{"compound": "BaAu intermetallic", "space_group": "Pnma", "method": "r2SCAN meta-GGA", "phonon cutoff energy [meV]": 13}
{"compound": "ScSi₂ (scandium silicide)", "space_group": "I4₁/amd", "method": "r2SCAN meta-GGA", "phonon cutoff energy [meV]": 56}